Computed values

In3AlBi4 (P-43m)
functional: r²SCAN+rVV10
volume of the conventional unit cell: 265.4 Å³
number of atoms in the cell: 8

PdSnS4 (C2/m, No. 12)
functional: LDA
volume of the conventional unit cell (Z = 2): 231.7 Å³